compound  space group  system  method  result
NiFeO2F  P-1  start: HSE06  DFT (HSE06)  band gap of the HSE06 run from which G0W0 starts 3.00 eV
CaV2B6  P6/mmm  -  PBE  density 4.22 g/cm³; energy above competing phases 40 meV/atom; cohesive energy 6.15 eV/atom; states at Fermi level 0.34 per eV per atom
Fe2Co2Ni  I4mm  +3.6% shear strain between [110] and [001]  PBEsol  mean distance to the nearest neighbour 2.361 Å; shortest distance from Fe to its first shell of neighbours 2.366 Å; longest distance from Fe to its first shell of neighbours 2.808 Å
CuScS2  P1  -  r2SCAN  energy above competing phases 22 meV/atom